Computed values

compound, symmetry, method, remark, result
Al5N2AsSb2, R3m, PBEsol, -, volume of the unit cell (hexagonal axes) 536.0 Å³; number of atoms in the cell 30
Cu₂Co, No. 164, SevenNet-l3i5 (machine-learned potential), -, volume of the conventional unit cell 69.31 Å³; number of atoms in the cell 6
ordered BaSi₀.₅Ge₀.₅N₂, No. 82, HSE06, -, unit cell volume 239.2 Å³; number of atoms in the cell 16
Re₃S₄SeTe, No. 8, r2SCAN+D3(BJ), -, cell volume (Z = 2) 348.1 Å³
Bi₂SeS₂, No. 164, r2SCAN, -, unit cell volume 142.8 Å³; number of formula units Z 1
RbKAuAs, P21/m, optB86b-vdW, -, unit cell volume 244.2 Å³; number of formula units Z 2
β-Y₂Si₂O₇, -, PBE, -, unit cell volume 293.2 Å³; number of atoms in the cell 22
YScCu₂, No. 225, r2SCAN, -, cell volume 302.2 Å³; number of formula units Z 4
C6H8Tl2O4, P-1, SevenNet-l3i5+D3(BJ) (machine-learned potential), -, unit-cell volume 215.9 Å³; number of atoms in the cell 20
chalcopyrite CdSiP₂, -, vdW-DF3-opt2, -, conventional cell volume 340.0 Å³; number of atoms in the cell 16
Nb₂VO₆, No. 12, r2SCAN, -, unit cell volume 224.0 Å³; number of formula units Z 2
CO2, C2, optB86b-vdW, -, cell volume (Z = 44) 1335 Å³
LaIrNi, No. 74, HSE06, -, volume of the conventional unit cell 209.5 Å³; number of atoms in the cell 12; volume per atom 17.46 Å³
MoReOsAl, F-43m, r2SCAN, -, unit-cell volume 231.8 Å³; number of atoms in the cell 16; volume per atom 14.49 Å³
full-Heusler VFe₂Sn, -, SevenNet-0 (machine-learned potential), not the ground state, cell volume V (Z = 4) 213.8 Å³
NiAu₅Ag₂, No. 139, SevenNet-0 (machine-learned potential), -, cell volume V (16 atoms) 275.9 Å³
Cs2AgInCl4F2, I4/mmm, PBEsol, -, unit cell volume (Z = 2) 502.1 Å³
InGa₄AlP₆, No. 25, PBEsol, -, cell volume V 251.6 Å³; number of formula units Z 1
MnPd7, Fm-3m, r2SCAN, -, unit cell volume (Z = 4) 477.8 Å³
Pb₃Sn, No. 12, PET-OMAD-S (machine-learned potential), doubtful, unit cell volume (8 atoms) 232.7 Å³
Er2SiO5, P21/c, r2SCAN, -, conventional cell volume (Z = 4) 388.2 Å³
Mg₂CdPb, No. 216, PBE+D3(BJ), -, cell volume (Z = 4) 382.6 Å³
PdAuSn₄, No. 123, mBEEF, -, volume of the unit cell 140.5 Å³; number of atoms in the cell 6; volume per atom 23.42 Å³
Pt₄AuZn₃, No. 69, PBEsol, doubtful: it relaxed to a cell whose proportions differ from the given one's by over 8%, volume of the unit cell 465.4 Å³; number of formula units Z 4; volume per atom 14.55 Å³